First-principles data

Crystal; Symmetry; System; Method; Result
Ba2SnO4 (001) with a BeTe (110) overlayer; -; -; r2SCAN+rVV10 with HSE06 band edges; "valence band offset (BeTe relative to Ba2SnO4) 2.27 eV; conduction band offset (BeTe relative to Ba2SnO4) 0.234 eV"
PtAuF6; R-3; at 4 GPa; PBEsol; volume 13 A^3/atom
Hf4Ru3Zn; P4/mmm; at 6 GPa; AM05; N(E) within ~0.2 eV of E_F 0.263 states/eV per atom
Sr2InSbO6; P21/c; electrons; HSE06 with spin–orbit coupling; peak relaxation-time-normalized power factor at 900 K 12 ×10¹⁰ W/(m K² s)
ThPdAl; P-62m; -; LDA; net spin moment 0.0 μB/atom
double perovskite Cs2NaYF6; -; -; PBEsol; "frequency of the lowest Γ-point optical mode (negative values denote imaginary frequencies) 61.15 cm⁻¹; directionally averaged lattice thermal conductivity κ_L at 300 K 0.764 W/mK; Tr(κ_L)/3 at 300 K with zero isotopic mass variance 0.764 W/mK"
Ti4TaBi; P-1; -; r²SCAN; "nearest-neighbour Ti–Ta distance 2.69 Å; closest Ti–Ti contact distance 2.70 Å; nearest-neighbour Ti–Bi distance 2.88 Å"
Tl2HfSe3; P21/m; at T = 300 K; r2SCAN+rVV10; "median phonon group velocity (heat-carrying modes, κ_max direction) 1.2 km s⁻¹; median relaxation time τ of the heat carriers in the direction of maximum thermal conductivity 6.3 ps"